DFT results

crystal, method, remark, volume change on formation from the elements [%], formation enthalpy [eV/atom], energy with respect to the most stable combination of other phases [eV/atom]
Pt2Al3 with Au on 1 of 8 Pt sites, DFT (r2SCAN), -, 2.04, -1.004, -0.00013
Cu6Sn5 with 2 of 10 Sn atoms replaced by Pb, DFT (r2SCAN), -, -5.46, -0.000206, 0.037
Ni3Sn with 4 of 18 Ni atoms replaced by Fe, DFT (r2SCAN), it fails the test of stability, -13.42, -0.0936, 0.1141
"co-substituted Ag3Sn (Pt on 4/18 Ag sites, Al on 1/6 Sn sites)", DFT (r2SCAN), it fails the test of stability, -5.73, -0.155, 0.12
Cu2Al3 with Co on 4 of 8 Cu sites, DFT (r2SCAN), -, -0.699, -0.383, -0.022
Ag2Ga with 9 of 18 Ag atoms replaced by Zn, DFT (r2SCAN), it fails the test of stability, -1.88, 0.0501, 0.072
"co-substituted Cu10Sn3 (Au on 2/20 Cu sites, Sb on 1/6 Sn sites)", DFT (r2SCAN), -, -8.51, 0.0108, 0.0543
NiAl3 with 3 of 24 Al atoms replaced by Sn, DFT (r2SCAN), it fails the test of stability, -4.11, -0.347, 0.063